According to MACE-MPA-0 (machine-learned potential), RuNiAl2 (space group Pmn21) (remark: doubtful: it relaxed to a cell whose proportions differ from the given one's by over 8%) has a cell volume V of 113.2 Å³, a number of atoms in the cell of 8 and a volume per atom of 14.15 Å³.
According to DFT-PBE, Ba2ZrTiO6 (space group Pmm2) has a cell volume V (10 atoms) of 143.8 Å³.
At the r²SCAN+U level, Cu3CdO4 (space group Pm-3n) shows a cell volume V (16 atoms) of 171.0 Å³.
At the MEAM (force field) level, CoCr (space group P-6m2, No. 187) shows a cell volume V (2 atoms) of 22.56 Å³.
At the rSCAN level, Al$_3$Ga$_2$InP$_6$ (space group P3m1, No. 156) shows a cell volume V of 255.7 Å³, a number of formula units Z of 1 and a volume per atom of 21.31 Å³.
At the r²SCAN+U+rVV10 level, Mn$_2$F$_5$ (space group Pc, No. 7) shows a cell volume V (Z = 2) of 166.6 Å³ and a volume per atom of 11.90 Å³.
At the DFT-PBE level, Ga$_4$CoMg (space group I4/mcm, No. 140) shows a cell volume V of 403.9 Å³ and a number of formula units Z of 4.
According to PET-MAD-S 1.6 (machine-learned potential), hexagonal close-packed Al has a cell volume V of 32.01 Å³ and a number of atoms in the cell of 2.
At the WC level, SnSrK$_2$S$_4$ (space group I-42m, No. 121) shows a cell volume V (Z = 2) of 417.1 Å³.
At the DFT (LDA) level, Bi$_2$Pd$_4$Zr$_3$As$_2$ (space group I-42m, No. 121) shows a cell volume V of 472.7 Å³, a number of formula units Z of 2 and a volume per atom of 21.49 Å³.
At the HSE12s level, HfCu$_2$As$_2$ (space group P-3m1, No. 164) shows a cell volume V (Z = 1) of 86.41 Å³.
According to r²SCAN+rVV10, NpInNaCl$_6$ (space group P-31c, No. 163) has a cell volume V (18 atoms) of 550.8 Å³.
According to r²SCAN+rVV10, ZrPdS$_2$ (space group P3m1, No. 156) has a cell volume V of 77.08 Å³ and a number of formula units Z of 1.
At the DFT-PBEsol level, Be$_4$KAs$_3$ (space group P4/mmm, No. 123) shows a cell volume V (8 atoms) of 136.4 Å³ and a volume per atom of 17.05 Å³.
According to DFT-r2SCAN, AlGa$_3$InP$_5$ (space group Imm2, No. 44) has a cell volume V of 427.0 Å³ and a number of atoms in the cell of 20.
At the DFT (LDA) level, CoPdGeSi (space group P4mm) shows a cell volume V of 51.76 Å³ and a number of atoms in the cell of 4.
At the DFT-PBEsol level, Heusler Co$_2$MnSb shows a cell volume V of 208.7 Å³ and a number of formula units Z of 4.
At the DFT-r2SCAN level, ZrRhP (space group F-43m) shows a cell volume V (12 atoms) of 211.7 Å³.
At the SevenNet-l3i5 (machine-learned potential) level, As$_4$Se$_3$O$_4$ (space group Amm2, No. 38) (remark: doubtful: it relaxed to a cell whose proportions differ from the given one's by over 8%) shows a cell volume V (22 atoms) of 374.3 Å³ and a volume per atom of 17.01 Å³.
At the r²SCAN+U+rVV10 level, VYI$_5$ (space group Cmcm, No. 63) shows a cell volume V (28 atoms) of 1112 Å³.
At the BEEF-vdW level, Nb$_4$Se$_3$S$_3$ (space group Pm, No. 6) shows a cell volume V of 196.5 Å³, a number of formula units Z of 1 and a volume per atom of 19.65 Å³.
According to r²SCAN+rVV10, Sn$_2$Cs$_3$I$_2$Br$_5$ (space group I4/mmm, No. 139) has a cell volume V (Z = 2) of 1007 Å³.
According to PET-MAD-S 1.6 (machine-learned potential), Ni$_3$CoGe$_2$Si$_2$ (space group Pm, No. 6) has a cell volume V of 99.93 Å³ and a number of atoms in the cell of 8.
According to DFT (LDA), Sn$_2$CdPbSe$_4$ (space group Pmmm, No. 47) has a cell volume V of 200.4 Å³ and a number of formula units Z of 1.
At the DFT-PBEsol level, InBPSb (space group P3m1, No. 156) shows a cell volume V of 238.5 Å³, a number of atoms in the cell of 12 and a volume per atom of 19.87 Å³.
According to PET-OMat-S (machine-learned potential), AlGa$_3$As$_4$ (space group Pm, No. 6) has a cell volume V of 189.9 Å³ and a number of formula units Z of 1.
At the r²SCAN+rVV10 level, Be$_4$HfC$_3$ (space group R-3m, No. 166) shows a cell volume V (hexagonal axes) of 198.0 Å³ and a number of formula units Z of 3.
According to optB88-vdW, Th$_3$Si$_2$ (space group P4/mbm, No. 127) has a cell volume V of 258.2 Å³, a number of atoms in the cell of 10 and a volume per atom of 25.82 Å³.
At the vdW-DF-cx level, InRb$_2$CsCl$_4$ (space group P2/m, No. 10) shows a cell volume V (8 atoms) of 288.0 Å³.
According to DFT-HSE06, SnPbCa$_2$Te$_4$ (space group I-4m2, No. 119) has a cell volume V (Z = 2) of 530.4 Å³ and a volume per atom of 33.15 Å³.
At the DFT-HSE06 level, AlAgSe$_2$ (space group P3m1, No. 156) shows a cell volume V (Z = 1) of 85.63 Å³.
At the r²SCAN+U level, Na$_{12}$Co$_4$TaO$_{28}$C$_4$P$_3$ (space group P1, No. 1) shows a cell volume V of 617.2 Å³, a number of atoms in the cell of 52 and a volume per atom of 11.87 Å³.